DFT results

formula & space group & method & result \\
\hline
gamma2-AuZn3 & - & DFT (r2SCAN) & Au 5d orbital occupancy per atom 9.7; occupied Au 5d band center relative to the Fermi level -5.52 eV; Zn 3d orbital occupancy per atom 10; occupied Zn 3d band center relative to the Fermi level -7.88 eV \\
YAgS2 & Pnma, #62 & DFT (r2SCAN) & Ag 4d orbital occupancy per atom 9.8; VBM-referenced center of mass of the occupied Ag 4d partial DOS -3.57 eV; Y 4d orbital occupancy per atom 1.8; S 3p orbital occupancy per atom 4.8; VBM-referenced center of mass of the occupied S 3p partial DOS -2.82 eV \\
CuNi3Se4 & P-4m2, #115 & DFT (r2SCAN) & Cu 3d orbital occupancy per atom 9.6; occupied Cu 3d band center relative to the Fermi level -2.64 eV; Ni 3d orbital occupancy per atom 8.7; occupied Ni 3d band center relative to the Fermi level -2.08 eV; Se 4p orbital occupancy per atom 4.6; occupied Se 4p band center relative to the Fermi level -3.93 eV \\
MoCo5Ga4 & P4/mmm, #123 & DFT (r2SCAN) & Ga 4p orbital occupancy per atom 2.4; occupied Ga 4p band center relative to the Fermi level -4.75 eV \\
Y2FeSi2 & Immm & DFT (r2SCAN) & Y 4d orbital occupancy per atom 2.2; occupied Y 4d band center relative to the Fermi level -2.07 eV; Fe 3d orbital occupancy per atom 6.7; occupied Fe 3d band center relative to the Fermi level -2.59 eV; Si 3p orbital occupancy per atom 3.1; occupied Si 3p band center relative to the Fermi level -2.88 eV \\
C14H15BrN2O4 & P21, #4 & r²SCAN+rVV10 & N 2p orbital occupancy per atom 3.2; VBM-referenced center of mass of the occupied N 2p partial DOS -3.69 eV; Br 4p orbital occupancy per atom 5.0; VBM-referenced center of mass of the occupied Br 4p partial DOS -2.08 eV \\
La8NiCu2 & C2/m & DFT (r2SCAN) & Cu 3d orbital occupancy per atom 9.6; occupied Cu 3d band center relative to the Fermi level -3.21 eV \\
InSbTe3 & R3m, #160 & r²SCAN+rVV10 & In 5s orbital occupancy per atom 1.1; VBM-referenced center of mass of the occupied In 5s partial DOS -5.97 eV; In 5p orbital occupancy per atom 1.8; Sb 5s orbital occupancy per atom 1.9; VBM-referenced center of mass of the occupied Sb 5s partial DOS -9.09 eV; Sb 5p orbital occupancy per atom 2.8 \\
C8H8Br2 & P21/c, #14 & r²SCAN+rVV10 & C 2p orbital occupancy per atom 3.1; H 1s orbital occupancy per atom 0.7; VBM-referenced center of mass of the occupied H 1s partial DOS -5.35 eV; Br 4p orbital occupancy per atom 5.2; VBM-referenced center of mass of the occupied Br 4p partial DOS -1.65 eV \\
Pr3Sb5O12 & I-43m, #217 & DFT (r2SCAN) & O 2p orbital occupancy per atom 5.0; VBM-referenced center of mass of the occupied O 2p partial DOS -2.68 eV \\
Zn13Ga3 & Amm2 & DFT (r2SCAN) & Zn 3d orbital occupancy per atom 10; occupied Zn 3d band center relative to the Fermi level -7.66 eV; Ga 4s orbital occupancy per atom 1.4; occupied Ga 4s band center relative to the Fermi level -6.85 eV; Ga 4p orbital occupancy per atom 3.2; occupied Ga 4p band center relative to the Fermi level -3.45 eV \\
La2Pd2Ga3 & C2/m & DFT (r2SCAN) & La 5d orbital occupancy per atom 2.2; occupied La 5d band center relative to the Fermi level -2.25 eV; La 4f orbital occupancy per atom 0.2; occupied La 4f band center relative to the Fermi level -1.87 eV; Pd 4d orbital occupancy per atom 9.2; occupied Pd 4d band center relative to the Fermi level -3.49 eV \\
Pd3SnO6 & Cmmm, #65 & DFT (r2SCAN) & Pd 4d orbital occupancy per atom 8.3; occupied Pd 4d band center relative to the Fermi level -3.42 eV; Sn 5s orbital occupancy per atom 0.8; occupied Sn 5s band center relative to the Fermi level -7.79 eV; Sn 5p orbital occupancy per atom 0.9; occupied Sn 5p band center relative to the Fermi level -5.67 eV \\
BaCaIn2Sn2 & P-3m1, #164 & DFT (r2SCAN) & Ba 5p orbital occupancy per atom 5.9; occupied Ba 5p band center relative to the Fermi level -14.07 eV; In 5s orbital occupancy per atom 1.3; occupied In 5s band center relative to the Fermi level -5.74 eV; In 5p orbital occupancy per atom 2.4; occupied In 5p band center relative to the Fermi level -2.68 eV \\
Mn2Pt9Al & P4/mmm & DFT (r2SCAN) & Mn 3d orbital occupancy per atom 5.5; occupied Mn 3d band center relative to the Fermi level -2.89 eV; Pt 5d orbital occupancy per atom 9.0; occupied Pt 5d band center relative to the Fermi level -3.55 eV; Al 3p orbital occupancy per atom 2.1; occupied Al 3p band center relative to the Fermi level -5.08 eV \\
Cs2SnO12H6 & P-3 & r²SCAN+rVV10 & Cs 5p orbital occupancy per atom 6.0; VBM-referenced center of mass of the occupied Cs 5p partial DOS -6.30 eV; Sn 5s orbital occupancy per atom 0.7; VBM-referenced center of mass of the occupied Sn 5s partial DOS -6.78 eV; Sn 5p orbital occupancy per atom 0.9; VBM-referenced center of mass of the occupied Sn 5p partial DOS -5.06 eV \\
Pd2GeO6 & Pnnm, #58 & DFT (r2SCAN) & Pd 4d orbital occupancy per atom 7.9; VBM-referenced center of mass of the occupied Pd 4d partial DOS -4.08 eV; Ge 4s orbital occupancy per atom 0.6; VBM-referenced center of mass of the occupied Ge 4s partial DOS -7.86 eV; Ge 4p orbital occupancy per atom 0.9; VBM-referenced center of mass of the occupied Ge 4p partial DOS -5.33 eV \\
MnP-type WP & Pnma, #62 & DFT (r2SCAN) & W 5d orbital occupancy per atom 5.2; occupied W 5d band center relative to the Fermi level -3.67 eV; P 3p orbital occupancy per atom 3.5; occupied P 3p band center relative to the Fermi level -5.29 eV \\
Zr2MnSi2 & C2/m, #12 & DFT (r2SCAN) & Zr 4d orbital occupancy per atom 3.2; occupied Zr 4d band center relative to the Fermi level -2.20 eV; Mn 3d orbital occupancy per atom 5.8; occupied Mn 3d band center relative to the Fermi level -2.57 eV; Si 3p orbital occupancy per atom 3.1; occupied Si 3p band center relative to the Fermi level -3.48 eV \\
La2GaSi3 & Pmm2, #25 & DFT (r2SCAN) & Ga 4p orbital occupancy per atom 2.1; occupied Ga 4p band center relative to the Fermi level -3.54 eV; Si 3p orbital occupancy per atom 2.8; occupied Si 3p band center relative to the Fermi level -3.79 eV \\
CuFeCrS4 & P4122, #91 & DFT (r2SCAN) & S 3p orbital occupancy per atom 4.7; occupied S 3p band center relative to the Fermi level -3.95 eV \\
C7H8O2S & P-1, #2 & r²SCAN+rVV10 & S 3p orbital occupancy per atom 3.7; VBM-referenced center of mass of the occupied S 3p partial DOS -3.51 eV \\
Ba2AgAuP2 & P-6m2, #187 & r²SCAN+rVV10 & P 3p orbital occupancy per atom 4.6; occupied P 3p band center relative to the Fermi level -2.83 eV \\
MgZr2As2 & P4/mbm & DFT (r2SCAN) & Zr 4d orbital occupancy per atom 3.3; occupied Zr 4d band center relative to the Fermi level -2.65 eV; As 4s orbital occupancy per atom 1.5; occupied As 4s band center relative to the Fermi level -11.98 eV; As 4p orbital occupancy per atom 3.9; occupied As 4p band center relative to the Fermi level -4.06 eV \\
BiSn2Te4 & Fdd2, #43 & r²SCAN+rVV10 & Te 5s orbital occupancy per atom 1.8; occupied Te 5s band center relative to the Fermi level -10.98 eV; Te 5p orbital occupancy per atom 4.3; occupied Te 5p band center relative to the Fermi level -2.39 eV \\
Rb3Mn2I2Cl5 & I4/mmm, #139 & r²SCAN+U+rVV10 & Cl 3p orbital occupancy per atom 5.7; VBM-referenced center of mass of the occupied Cl 3p partial DOS -2.32 eV \\
Nb4NiGe & P4/mcc, #124 & DFT (r2SCAN) & Ge 4p orbital occupancy per atom 2.9; occupied Ge 4p band center relative to the Fermi level -3.88 eV \\
K6H2I3Br & C2/m, #12 & r²SCAN+rVV10 & Br 4p orbital occupancy per atom 5.8; VBM-referenced center of mass of the occupied Br 4p partial DOS -2.18 eV \\
orthorhombic GdVO3 & - & r²SCAN+U & O 2p orbital occupancy per atom 5.0; VBM-referenced center of mass of the occupied O 2p partial DOS -4.38 eV \\
Ca2PtZn4Ge3 & P-4m2, #115 & DFT (r2SCAN) & Ge 4p orbital occupancy per atom 4.0; occupied Ge 4p band center relative to the Fermi level -2.97 eV \\
LaPdPtAl & R3m, #160 & DFT (r2SCAN) & Pt 5d orbital occupancy per atom 9.0; occupied Pt 5d band center relative to the Fermi level -3.70 eV; Al 3p orbital occupancy per atom 2.1; occupied Al 3p band center relative to the Fermi level -3.29 eV \\
Bi2Te2O7 & C2/m, #12 & DFT (r2SCAN) & Bi 6s orbital occupancy per atom 1.8; VBM-referenced center of mass of the occupied Bi 6s partial DOS -8.49 eV; Bi 6p orbital occupancy per atom 1.4; VBM-referenced center of mass of the occupied Bi 6p partial DOS -3.66 eV; Te 5s orbital occupancy per atom 1.4; VBM-referenced center of mass of the occupied Te 5s partial DOS -8.28 eV \\